First-principles data

Crystal, Space group, Theory, Result
Ni6AlGe, "P4/mmm, tetragonal", r2SCAN, unit cell volume 87.84 Å³; number of formula units Z 1
V4SSe7, "P3m1, trigonal", PBE+D3(BJ), unit cell volume 222.4 Å³; number of atoms in the cell 12